Sc2Co21B6 in Fm-3m was studied in r2SCAN, where its largest atom-resolved magnetic moment equals 2.13 Bohr magnetons, its net magnetization equals 1.16 T, its Fermi-level spin polarization magnitude equals 57 % and its energy of the lowest non-ferromagnetic order relative to the ferromagnetic state equals 25 meV per magnetic atom.
monoclinic Ca$_2$Hf$_3$O$_8$ in C2/m was studied in r2SCAN, where its shear elastic modulus equals 55 GPa and its elastic modulus equals 144 GPa.
Within HSE06 with spin–orbit coupling, orthorhombic AsCdGeP in I2$_1$2$_1$2$_1$ is found to have an intrinsic Seebeck coefficient at 600 K of -595 μV/K and an intrinsic Seebeck coefficient at 900 K of -397 μV/K.
tetragonal CuGdOTe in P4/nmm was studied in HSE06, where its calculated minimum vertical gap between the valence and conduction bands equals 2.58 eV and its calculated E$_g$^SOC equals 1.90 eV.